CoCrO3 [R3c, No. 161], (10-14)-oriented surface; r2SCAN; surface formation energy 1.86 J m-2
CuNb3Ru4 [I4/mmm, No. 139], (100)-oriented surface, 8.8 Å film; HSE06 (remark: doubtful: it includes the strain energy of another functional's geometry); surface formation energy 2.70 J m-2
Ba3AlBi3 [Cmce], (100) surface; r²SCAN+rVV10; surface formation energy 0.40 J m-2
Be2CaN2 [I4/mcm, No. 140], (001)-oriented surface; r²SCAN+rVV10 (remark: may be polar); surface formation energy 2.28 J m-2
FePd7 [Fm-3m, No. 225], (100)-oriented surface; r2SCAN; surface formation energy 1.77 J m-2
As3Be2Ge2P [C2, No. 5], (001)-oriented surface; r2SCAN; surface formation energy 0.99 J m-2
Ca2HgSb [Amm2, No. 38], (001)-oriented surface; r²SCAN+rVV10; surface formation energy 0.60 J m-2
GaGd3O6 [Cmc21, No. 36], (221)-oriented surface; r2SCAN (remark: may be polar); surface formation energy 1.19 J m-2
CsS4SiTm [P212121, No. 19], (001)-oriented surface; r2SCAN; surface formation energy 0.17 J m-2
Pb6S5 [C2/m], (021) surface; r²SCAN+rVV10; surface formation energy 0.43 J m-2
BiIrSe [P213, No. 198], (110)-oriented surface; r2SCAN; surface formation energy 1.16 J m-2
Ag2MgSe4Si [Pc, No. 7], (011)-oriented surface; r²SCAN+rVV10; surface formation energy 0.38 J m-2
Sr3UO6 (tristrontium uranate) [P21/c, No. 14], (10-1)-oriented surface; r2SCAN; surface formation energy 1.01 J m-2
GeTa3 [P42/n, No. 86], (110)-oriented surface; r²SCAN+rVV10; surface formation energy 2.38 J m-2
CaNbRh2 [P4/mmm, No. 123], (110)-oriented surface, 8.9 Å film; PBEsol; surface formation energy 1.45 J m-2
Sc2Rh3Ge5 [Cmc21], (021) surface; r2SCAN; surface formation energy 1.36 J m-2